DFT (r2SCAN) predicts that Ce3Pm4YN8 [R-3m, #166] has a DOS at E_F of 0.44 per eV per atom.